Calculated properties

LaMgMnSi₂ (space group I4̄m2, #119) by r²SCAN -> energy above the hull (EAH) 21 meV atom⁻¹, cohesive energy per atom 4.20 eV/atom, density of states at the Fermi energy 0.28 per eV per atom, band value of the electronic specific heat coefficient 3.35 mJ/(mol K²), density ρ 4.56 g/cm3
Mg₂TiRh₃ (space group Cmmm, #65) by a learned potential, quasi-harmonic to first order, at constant pressure, without any electrons' part, on a structure that the potential relaxed and DFT didn't -> MLIP-predicted specific heat at constant pressure at 300 K 138.6 J/(mol K)
Sc6ZnSn2 (space group P-62m) by r²SCAN -> energy above the hull (EAH) 25 meV atom⁻¹, cohesive energy per atom 4.09 eV/atom, density of states at the Fermi energy 0.55 per eV per atom, band value of the electronic specific heat coefficient 11.61 mJ/(mol K²), density ρ 4.60 g/cm3, formation enthalpy with spin-orbit coupling -0.522 eV/atom
CaNiGe (space group P4/nmm, #129) by PBEsol+DMFT -> electronic specific heat coefficient 5.832 mJ/(mol K²)
Sc₂RhGe₂ (space group P4/mbm, #127) by r²SCAN -> energy above the hull (EAH) 11 meV atom⁻¹, cohesive energy per atom 5.23 eV/atom, density of states at the Fermi energy 0.52 per eV per atom, band value of the electronic specific heat coefficient 6.10 mJ/(mol K²), density ρ 6.46 g/cm3
Bi₈Te₃ (space group R3̄m, #166) by r²SCAN+rVV10 -> C_v(50 K) 184 J/(mol K), C_v(100 K) 245 J/(mol K), C_v(200 K) 266 J/(mol K), C_v(298 K) 271 J/(mol K), C_v(600 K) 274 J/(mol K), C_v(1000 K) 274 J/(mol K)
ZrZnAl (space group P6₃/mmc, #194) by r²SCAN -> energy above the hull (EAH) 15 meV atom⁻¹, cohesive energy per atom 4.09 eV/atom, density of states at the Fermi energy 0.33 per eV per atom, band value of the electronic specific heat coefficient 2.34 mJ/(mol K²), density ρ 5.83 g/cm3
IrMn (space group P4/mmm) by PBEsol+DMFT -> electronic specific heat coefficient 22.32 mJ/(mol K²)
Gd(SO4)F (space group Pnma) by r²SCAN -> vib. entropy (50 K) 12.6 J/(mol K), vib. entropy (100 K) 42.7 J/(mol K), vib. entropy (200 K) 98.7 J/(mol K), vib. entropy (298 K) 142.1 J/(mol K), vib. entropy (600 K) 238.7 J/(mol K), vib. entropy (1000 K) 320.6 J/(mol K)
Pt₂PdSe₆ (space group P3̄1m, #162) by PBEsol+DMFT -> electronic specific heat coefficient 5.076 mJ/(mol K²)
PdGa₂ (space group Cmce, #64) by r²SCAN -> energy above the hull (EAH) 36 meV atom⁻¹, cohesive energy per atom 3.68 eV/atom, density of states at the Fermi energy 0.31 per eV per atom, band value of the electronic specific heat coefficient 2.16 mJ/(mol K²), density ρ 8.11 g/cm3
BaAgB₉O₁₅ (space group R3c, #161) by r²SCAN -> vib. entropy (50 K) 47 J/(mol K), vib. entropy (100 K) 122 J/(mol K), vib. entropy (200 K) 255 J/(mol K), vib. entropy (298 K) 372 J/(mol K), vib. entropy (600 K) 668 J/(mol K), vib. entropy (1000 K) 952 J/(mol K)
WCo₄Al₃ (space group I4/mmm, #139) by PBEsol+DMFT -> electronic specific heat coefficient 47.992 mJ/(mol K²)
Ba4AgAuO6 (space group Cmcm) by r²SCAN -> vib. entropy (50 K) 46 J/(mol K), vib. entropy (100 K) 132 J/(mol K), vib. entropy (200 K) 271 J/(mol K), vib. entropy (298 K) 372 J/(mol K), vib. entropy (600 K) 568 J/(mol K), vib. entropy (1000 K) 716 J/(mol K)
Ca₄AsNSe (space group I4mm, #107) by r²SCAN -> vib. entropy (50 K) 24.5 J/(mol K), vib. entropy (100 K) 78.4 J/(mol K), vib. entropy (200 K) 165.9 J/(mol K), vib. entropy (298 K) 226.8 J/(mol K), vib. entropy (600 K) 343.0 J/(mol K), vib. entropy (1000 K) 430.5 J/(mol K)
YMnCuGe2 (space group I-4m2) by r²SCAN -> energy above the hull (EAH) 16 meV atom⁻¹, cohesive energy per atom 4.35 eV/atom, density of states at the Fermi energy 0.42 per eV per atom, band value of the electronic specific heat coefficient 4.95 mJ/(mol K²), density ρ 6.71 g/cm3
K₂SrNi₂S₄ (space group C2/m, #12) by PBEsol+DMFT -> electronic specific heat coefficient 39.798 mJ/(mol K²)
LaScCu₁₀ (space group Pmmm, #47) by r²SCAN -> energy above the hull (EAH) 18 meV atom⁻¹, cohesive energy per atom 4.05 eV/atom, density of states at the Fermi energy 0.54 per eV per atom, band value of the electronic specific heat coefficient 15.2 mJ/(mol K²), density ρ 7.77 g/cm3
Ir₃RuCu₂ (space group P4mm, #99), same cell size and shape as Ir₃NiCu₂ by PBEsol+DMFT -> electronic specific heat coefficient 10.080 mJ/(mol K²)
CdIn₄Sb₄S (space group R3m, #160) by r²SCAN+rVV10 -> energy above the hull (EAH) 36 meV atom⁻¹, cohesive energy per atom 2.90 eV/atom, density of states at the Fermi energy 0.002 per eV per atom, band value of the electronic specific heat coefficient 0.05 mJ/(mol K²), density ρ 5.51 g/cm3, formation enthalpy with spin-orbit coupling -0.283 eV/atom
Sc₃Zr₄Ti (space group Pmm2, #25) by r²SCAN -> energy above the hull (EAH) 70 meV atom⁻¹, cohesive energy per atom 4.88 eV/atom, density of states at the Fermi energy 1.08 per eV per atom, band value of the electronic specific heat coefficient 20.32 mJ/(mol K²), density ρ 4.99 g/cm3
Li₂BaSiS₄ (space group I4̄2m, #121) by r²SCAN -> C_v(50 K) 39.2 J/(mol K), C_v(100 K) 92.8 J/(mol K), C_v(200 K) 151.2 J/(mol K), C_v(298 K) 173.6 J/(mol K), C_v(600 K) 192.0 J/(mol K), C_v(1000 K) 196.8 J/(mol K)
HfZrMoZn (space group P4mm, #99) by PBEsol+DMFT -> electronic specific heat coefficient 9.064 mJ/(mol K²)
Sc₂Ni₃PtGa₂ (space group P3m1, #156) by r²SCAN -> energy above the hull (EAH) 47 meV atom⁻¹, cohesive energy per atom 4.88 eV/atom, density of states at the Fermi energy 0.68 per eV per atom, band value of the electronic specific heat coefficient 12.80 mJ/(mol K²), density ρ 8.32 g/cm3, formation enthalpy with spin-orbit coupling -0.702 eV/atom
Y₂Ag₃Cd₃ (space group R3m, #160) by r²SCAN -> energy above the hull (EAH) 2 meV atom⁻¹, cohesive energy per atom 2.81 eV/atom, density of states at the Fermi energy 0.51 per eV per atom, band value of the electronic specific heat coefficient 9.52 mJ/(mol K²), density ρ 8.18 g/cm3
Sr3Zn2 (space group R-3c) by r²SCAN -> energy above the hull (EAH) 56 meV atom⁻¹, cohesive energy per atom 1.77 eV/atom, density of states at the Fermi energy 0.56 per eV per atom, band value of the electronic specific heat coefficient 6.65 mJ/(mol K²), density ρ 3.46 g/cm3
Mg₂FeSbO₆ (space group R3, #146) by r²SCAN+U -> vib. entropy (50 K) 4 J/(mol K), vib. entropy (100 K) 25 J/(mol K), vib. entropy (200 K) 90 J/(mol K), vib. entropy (298 K) 155 J/(mol K), vib. entropy (600 K) 302 J/(mol K), vib. entropy (1000 K) 423 J/(mol K)
V₂MoIn (space group P4/mmm, #123) by r²SCAN -> energy above the hull (EAH) 67 meV atom⁻¹, cohesive energy per atom 4.39 eV/atom, density of states at the Fermi energy 0.35 per eV per atom, band value of the electronic specific heat coefficient 3.28 mJ/(mol K²), density ρ 8.12 g/cm3
ZnIrAsO₆ (space group P3̄1c, #163) by r²SCAN -> C_v(50 K) 23.4 J/(mol K), C_v(100 K) 62.1 J/(mol K), C_v(200 K) 126.0 J/(mol K), C_v(298 K) 164.7 J/(mol K), C_v(600 K) 206.1 J/(mol K), C_v(1000 K) 217.8 J/(mol K)
Mg₅RhAu₂ (space group Pbam, #55) by r²SCAN -> energy above the hull (EAH) 26 meV atom⁻¹, cohesive energy per atom 3.10 eV/atom, density of states at the Fermi energy 0.28 per eV per atom, band value of the electronic specific heat coefficient 5.28 mJ/(mol K²), density ρ 7.37 g/cm3, formation enthalpy with spin-orbit coupling -0.499 eV/atom
CaScIn (space group P63/mmc) by r²SCAN -> energy above the hull (EAH) 55 meV atom⁻¹, cohesive energy per atom 3.25 eV/atom, density of states at the Fermi energy 0.16 per eV per atom, band value of the electronic specific heat coefficient 1.11 mJ/(mol K²), density ρ 4.16 g/cm3
Sc₆Ru₅Ag (space group Immm, #71) by a learned potential, harmonic, at constant volume, without any electrons' part, on a structure that the potential relaxed and DFT didn't -> lattice specific heat C_v at 298 K (harmonic phonons, ML potential) 278 J/(mol K)